r2SCAN with the coupling to phonons run on cubic intermetallic Pt6ZnGa (Fm-3m, cubic) finished: Sommerfeld coefficient γ in r2SCAN = 23.89 mJ/(mol K²)
r2SCAN with the coupling to phonons run on BaLa3Bi4 (Pm-3m) finished: Sommerfeld coefficient γ in r2SCAN = 12.11 mJ/(mol K²)
r2SCAN with the coupling to phonons run on Y2TcH6 (Fm-3m) finished: Sommerfeld coefficient γ in r2SCAN = 37.92 mJ/(mol K²)
r2SCAN with the coupling to phonons run on tetragonal niobium cobalt germanide Nb4CoGe (P4/mcc, tetragonal) finished: Sommerfeld coefficient γ in r2SCAN = 18.91 mJ/(mol K²)
r2SCAN with the coupling to phonons run on cubic magnesium iridium antimonide MgIrSb (F-43m, cubic) finished: Sommerfeld coefficient γ in r2SCAN = 6.34 mJ/(mol K²)
r2SCAN with the coupling to phonons run on rhombohedral lithium tin arsenide LiSn2As2 (R-3m, rhombohedral) finished: Sommerfeld coefficient γ in r2SCAN = 6.66 mJ/(mol K²)
r2SCAN with the coupling to phonons run on hexagonal intermetallic CaIn2 (P63/mmc, hexagonal) finished: Sommerfeld coefficient γ in r2SCAN = 0.91 mJ/(mol K²)
r2SCAN with the coupling to phonons run on trigonal intermetallic LaTh2 (P-3m1, trigonal) finished: Sommerfeld coefficient γ in r2SCAN = 23.23 mJ/(mol K²)
r2SCAN with the coupling to phonons run on orthorhombic intermetallic Zr3NiIr2Bi3 (Imm2, orthorhombic) finished: Sommerfeld coefficient γ in r2SCAN = 13.79 mJ/(mol K²)
r2SCAN with the coupling to phonons run on tetragonal intermetallic PdAg2 (I4/mmm, tetragonal) finished: Sommerfeld coefficient γ in r2SCAN = 2.78 mJ/(mol K²)
r2SCAN with the coupling to phonons run on tetragonal yttrium platinum silicide YPtSi3 (I4mm, tetragonal) finished: Sommerfeld coefficient γ in r2SCAN = 6.10 mJ/(mol K²)
r2SCAN with the coupling to phonons run on trigonal Ir3Te5Se (P31m, trigonal) finished: Sommerfeld coefficient γ in r2SCAN = 27.39 mJ/(mol K²)
r2SCAN with the coupling to phonons run on Li5Tl2 (R-3m) finished: Sommerfeld coefficient γ in r2SCAN = 8.60 mJ/(mol K²)
r2SCAN with the coupling to phonons run on B2 ZrRu finished: Sommerfeld coefficient γ in r2SCAN = 1.30 mJ/(mol K²)
r2SCAN with the coupling to phonons run on rhombohedral palladium silver hydride PdAgH (R3m, rhombohedral) finished: Sommerfeld coefficient γ in r2SCAN = 1.75 mJ/(mol K²)
r2SCAN with the coupling to phonons run on cubic intermetallic LuYHg2 (Fm-3m, cubic) finished: Sommerfeld coefficient γ in r2SCAN = 8.39 mJ/(mol K²)
r2SCAN with the coupling to phonons run on hexagonal intermetallic Zr2ReTc3 (P63/mmc, hexagonal) finished: Sommerfeld coefficient γ in r2SCAN = 24.40 mJ/(mol K²)
r2SCAN with the coupling to phonons run on orthorhombic intermetallic La3Mg2Ag3Cd (Amm2, orthorhombic) finished: Sommerfeld coefficient γ in r2SCAN = 38.03 mJ/(mol K²)
r2SCAN with the coupling to phonons run on monoclinic intermetallic RaAcPt2 (P21/m, monoclinic) finished: Sommerfeld coefficient γ in r2SCAN = 5.01 mJ/(mol K²)
r2SCAN with the coupling to phonons run on cubic intermetallic Sc2TcBe (Fm-3m, cubic) finished: Sommerfeld coefficient γ in r2SCAN = 12.02 mJ/(mol K²)
r2SCAN with the coupling to phonons run on hexagonal intermetallic RaAu2 (P6/mmm, hexagonal) finished: Sommerfeld coefficient γ in r2SCAN = 2.28 mJ/(mol K²)
r2SCAN with the coupling to phonons run on hcp TcH finished: Sommerfeld coefficient γ in r2SCAN = 2.22 mJ/(mol K²)
r2SCAN with the coupling to phonons run on rocksalt SnP finished: Sommerfeld coefficient γ in r2SCAN = 2.24 mJ/(mol K²)
r2SCAN with the coupling to phonons run on tetragonal cerium platinum silicide CePt5Si (P4/mmm, tetragonal) finished: Sommerfeld coefficient γ in r2SCAN = 9.11 mJ/(mol K²)